Crystal	Symmetry	Method	Result
CrNi6Zn	P4/mmm	r2SCAN	total magnetic moment 0.57 μB per formula unit
Ba2CrMoO6	Fm-3m	r2SCAN	total spin moment 2.0 μB per formula unit